sodium iodate in #160 by G0W0+BSE → n_BSE(589 nm) 1.934 [experiment: NaIO3 (orthorhombic, Pnma): refractive index = 1.58 (at 589 nm, least principal value)]